With GGA-PBE, we obtain for AlNbO4 (Cmmm, no. 65) a cell volume V (Z = 2) of 126.8 Å³. With PET-OMat-S (machine-learned potential), we obtain for Ba2Mg3Zr2Co2 (P2/m) a conventional cell volume (9 atoms) of 229.1 Å³. Calculations on Ba2Co(AsO4)2 (P-1, no. 2) with r²SCAN+U yield a cell volume V (13 atoms) of 214.2 Å³. Calculations on MnAlSi (F222, no. 22) with GGA-PBE yield a cell volume (Z = 8) of 294.0 Å³. With DFT-LDA, we obtain for MoPt (Pmma, no. 51) a unit cell volume (Z = 2) of 58.81 Å³. Calculations on CaCuO2 (Cmmm, no. 65) with r²SCAN+U yield a volume of the unit cell of 188.0 Å³, a number of formula units Z of 4 and a volume per atom of 11.75 Å³. Calculations on V3WCN2 (Imm2, no. 44) with GGA-PBEsol yield a unit cell volume of 137.2 Å³ and a number of atoms in the cell of 14. With rVV10, we obtain for LiCa3OsO6 (R-3c, no. 167) a unit cell volume (hexagonal axes, 66 atoms) of 817.7 Å³. Calculations on FrRbKH3 (C2/m) with GGA-PBEsol yield a volume of the conventional unit cell (Z = 4) of 639.4 Å³. Calculations on V6PtSi (Pm-3, no. 200) with PET-OMAD-S (machine-learned potential) yield a unit-cell volume of 103.7 Å³ and a number of formula units Z of 1. Calculations on cubic K2LiAlH6 with GGA-PBEsol yield a unit cell volume of 458.6 Å³, a number of formula units Z of 4 and a volume per atom of 11.47 Å³. With PET-OMat-S (machine-learned potential), we obtain for Cu2TlAlSe4 (I-42m, no. 121) a unit cell volume of 388.1 Å³ and a number of formula units Z of 2.